Simulation summary

rhombohedral LiRhS₂ (#166) / HSE06 hybrid DFT / computed band gap: 2.01 eV
rhombohedral lithium hexafluorobismuthate (LiBiF₆) (#148) / a learned potential, quasi-harmonic to first order, on a structure that the potential relaxed and DFT didn't / MLIP-predicted CLTE at T = 300 K, averaged over the three axes: 54.2 ppm/K / MLIP-predicted mode-averaged Gruneisen parameter at T = 300 K: 0.99 / thermal pressure coefficient at 300 K from a machine-learning potential: 2.59 MPa/K / a-axis CTE at 300 K (MLIP): 71.9 ppm/K / αb (300 K, MLIP): 71.9 ppm/K / axial thermal expansivity (1/c)(dc/dT) at 300 K from an ML potential: 18.8 ppm/K